Calculations on AmI₅ (No. 8) with r2SCAN+rVV10 yield a magnitude of the Am spin magnetic moment with spin-orbit coupling of 5.94 μ_B and a net spin moment with SOC of 5.92 μB per formula unit.

With r2SCAN+U, we obtain for Cr2TiO5 (C2/c) a nearest-neighbour bond length d(Cr–O) of 1.91 Å and a nearest-neighbour bond length d(Ti–O) of 1.91 Å.

With r2SCAN meta-GGA, we obtain for a (301)-oriented surface of Pd₈Ge (No. 139) (Pd₈Ge-terminated, with Pd₈Ge beneath) a WF of 5.05 eV.

Calculations on PtCu₅Al₆ (No. 71) with r2SCAN meta-GGA yield a resistivity–mean free path product along the worst axis of 17.3 ×10⁻¹⁶ Ω m².